{"compound": "bixbyite In2O3", "space_group": "Ia-3", "system": "Zn on In's site next to Zr on In's site", "method": "PBE0", "binding energy (positive if they attract) (Zn_In(0) + Zr_In(+1) → Zn_In–Zr_In(+1)) [eV]": 0.19, "binding energy (positive if they attract) (Zn_In(-1) + Zr_In(+1) → Zn_In–Zr_In(0)) [eV]": 0.48}
{"compound": "HfZrO4 (HZO)", "space_group": "Pc, no. 7", "system": "H–F complex (H_{i}–F_{O}), ordered alloy phase", "method": "HSE06 hybrid DFT", "binding energy (positive if they attract) (Fermi level at the host's own trapped hole's level) [eV]": -0.09, "binding energy (positive if they attract) (Fermi level at mid-gap) [eV]": -0.09, "binding energy (positive if they attract) (Fermi level at the conduction band's bottom) [eV]": 0.77, "binding energy (positive if they attract) (between neutral defects) [eV]": 2.81}
{"compound": "tetragonal germanium dioxide", "system": "N–Al complex (NO–AlGe)", "method": "HSE06 hybrid DFT", "binding energy (positive if they attract) (Al_Ge(-1) + N_O(0) → Al_Ge–N_O(-1)) [eV]": -0.20, "binding energy (positive if they attract) (Al_Ge(-1) + N_O(-1) → Al_Ge–N_O(-2)) [eV]": -1.00}
{"compound": "beta-Ga2O3", "space_group": "C2/m", "system": "Be on Ga's site next to N on O's site", "method": "PBE0", "remark": "Be_Ga–N_O(+1) is lower with its parts further apart", "binding energy (positive if they attract) (Be_Ga(-1) + N_O(+2) → Be_Ga–N_O(+1)) [eV]": 1.24}
{"compound": "beta-silicon nitride", "space_group": "P6_3/m, no. 176", "system": "Si–P complex (SiN–PSi)", "method": "PBE0", "remark": "P_Si–Si_N(+2) can rearrange into a lower defect; the host may rearrange around P_Si–Si_N(+2); P_Si–Si_N can rearrange into a lower defect", "binding energy (positive if they attract) (P_Si(+1) + Si_N(+1) → P_Si–Si_N(+2)) [eV]": 0.38}
{"compound": "diamond (carbon)", "system": "Be–B complex (BeC–BC)", "method": "r2SCAN meta-GGA", "binding energy (positive if they attract) (B_C(-1) + Be_C(+1) → B_C–Be_C(0)) [eV]": 1.65, "binding energy (positive if they attract) (B_C(-1) + Be_C(0) → B_C–Be_C(-1)) [eV]": 1.10, "binding energy (positive if they attract) (B_C(-1) + Be_C(-1) → B_C–Be_C(-2)) [eV]": -1.04}
{"compound": "alpha-Al2O3", "space_group": "R-3c", "system": "C on Al's site next to Ti on Al's site", "method": "HSE06 hybrid DFT", "remark": "C_Al–Ti_Al(-1) has rearranged away from the named sites", "binding energy (positive if they attract) (C_Al(-1) + Ti_Al(0) → C_Al–Ti_Al(-1)) [eV]": 1.25}
{"compound": "monoclinic hafnium oxide", "space_group": "P2_1/c, no. 14", "system": "Mg–Ca complex (MgHf–CaHf)", "method": "PBE0", "remark": "Ca_Hf–Mg_Hf(-4) may not be converged", "binding energy (positive if they attract) (Ca_Hf(-2) + Mg_Hf(-2) → Ca_Hf–Mg_Hf(-4)) [eV]": -0.68}
{"compound": "2H-WS2", "space_group": "P63/mmc", "system": "Ta on W's site next to a vacancy of W", "method": "HSE06 hybrid DFT", "remark": "Ta_W–v_W(-3) may not be converged", "binding energy (positive if they attract) (Ta_W(-1) + v_W(-2) → Ta_W–v_W(-3)) [eV]": -0.62}
{"compound": "ZnTe", "space_group": "F-43m", "system": "Cl on Te's site next to a vacancy of Te", "method": "HSE06 hybrid DFT", "remark": "the host may rearrange around Cl_Te–v_Te(-1); the host may rearrange around Cl_Te(-1); v_Te can rearrange into a lower defect", "binding energy (positive if they attract) (Cl_Te(-1) + v_Te(0) → Cl_Te–v_Te(-1)) [eV]": 1.27}
{"compound": "m-zirconia", "system": "vacancy–vacancy complex (VZr–VO)", "method": "HSE06 hybrid DFT", "remark": "v_Zr can rearrange into a lower defect", "binding energy (positive if they attract) (Fermi level at mid-gap) [eV]": 3.06}
{"compound": "diamond-cubic Ge", "space_group": "Fd-3m", "system": "As on Ge's site next to C on Ge's site", "method": "HSE06 hybrid DFT", "binding energy (positive if they attract) (As_Ge(+1) + C_Ge(0) → As_Ge–C_Ge(+1)) [eV]": -0.40, "binding energy (positive if they attract) (As_Ge(+1) + C_Ge(0) + e⁻ → As_Ge–C_Ge(0)) [eV]": -0.03, "binding energy (positive if they attract) (As_Ge(+1) + C_Ge(0) + 2 e⁻ → As_Ge–C_Ge(-1)) [eV]": 0.14}
{"compound": "alpha-quartz silica", "system": "vacancy–Zr complex (VO–ZrSi)", "method": "HSE06 hybrid DFT", "binding energy (positive if they attract) (Fermi level at mid-gap) [eV]": 0.06, "binding energy (positive if they attract) (Fermi level at the conduction band's bottom) [eV]": 0.76, "binding energy (positive if they attract) (between neutral defects) [eV]": 0.06}
{"compound": "4H-SiC", "space_group": "P63mc", "system": "vacancy of Si next to a vacancy of Si", "method": "r2SCAN meta-GGA", "remark": "v_Si–v_Si(-2) can rearrange into a lower defect; v_Si can rearrange into a lower defect", "binding energy (positive if they attract) (v_Si(-1) + v_Si(-1) → v_Si–v_Si(-2)) [eV]": -0.74}
{"compound": "rutile tin dioxide", "system": "Sb–In complex (SbSn–InSn)", "method": "r2SCAN meta-GGA", "binding energy (positive if they attract) (In_Sn(-1) + Sb_Sn(+1) → In_Sn–Sb_Sn(0)) [eV]": 0.53}
{"compound": "zincblende SiGe", "system": "vacancy–As complex (VSi–AsSi), ordered alloy phase", "method": "r2SCAN meta-GGA", "remark": "As_Si–v_Si(-2) can rearrange into a lower defect", "binding energy (positive if they attract) (As_Si(+1) + v_Si(-3) → As_Si–v_Si(-2)) [eV]": 1.03}
{"compound": "2H-molybdenum disulfide", "system": "O–Cl complex (OS–ClS)", "method": "r2SCAN meta-GGA", "binding energy (positive if they attract) (Cl_S(+1) + O_S(0) → Cl_S–O_S(+1)) [eV]": 0.10, "binding energy (positive if they attract) (Cl_S(0) + O_S(0) → Cl_S–O_S(0)) [eV]": 0.16}
{"compound": "hexagonal lanthanum oxide", "space_group": "P-3m1, no. 164", "system": "vacancy–Zr complex (VLa–ZrLa)", "method": "HSE06 hybrid DFT", "remark": "the host may rearrange around Zr_La–v_La(0); a level of Zr_La(0) may be missing; the host may rearrange around v_La(0)", "binding energy (positive if they attract) (between neutral defects) [eV]": 4.63}
{"compound": "cubic Sc2O3", "space_group": "Ia-3", "system": "Mg on Sc's site next to Mg on Sc's site", "method": "HSE06 hybrid DFT", "binding energy (positive if they attract) (Mg_Sc(0) + Mg_Sc(0) → Mg_Sc–Mg_Sc(0)) [eV]": 0.98, "binding energy (positive if they attract) (Mg_Sc(-1) + Mg_Sc(-1) → Mg_Sc–Mg_Sc(-2)) [eV]": -0.35}
{"compound": "zircon-type ZrSiO4", "system": "H–Al complex (H_{i}–Al_{Si})", "method": "r2SCAN meta-GGA", "binding energy (positive if they attract) (Al_Si(-1) + H_i(+1) → Al_Si–H_i(0)) [eV]": 0.76, "binding energy (positive if they attract) (Al_Si(-1) + H_i(-1) → Al_Si–H_i(-2)) [eV]": -0.18}
{"compound": "GaAs (gallium arsenide)", "system": "Mg–Be complex (MgGa–BeGa)", "method": "HSE06 hybrid DFT", "binding energy (positive if they attract) (Be_Ga(-1) + Mg_Ga(-1) → Be_Ga–Mg_Ga(-2)) [eV]": -0.27}
{"compound": "wurtzite GaN", "space_group": "P63mc", "system": "P on N's site next to interstitial Ga", "method": "r2SCAN meta-GGA", "binding energy (positive if they attract) (P_N(0) + Ga_i(+3) → P_N–Ga_i(+3)) [eV]": 0.57, "binding energy (positive if they attract) (P_N(0) + Ga_i(+1) → P_N–Ga_i(+1)) [eV]": 0.63}
{"compound": "Si (silicon)", "system": "F–Ge complex (F_{i}–Ge_{Si})", "method": "HSE06 hybrid DFT", "binding energy (positive if they attract) (Ge_Si(0) + F_i(+1) → Ge_Si–F_i(+1)) [eV]": -0.01, "binding energy (positive if they attract) (Ge_Si(0) + F_i(-1) → Ge_Si–F_i(-1)) [eV]": 0.06}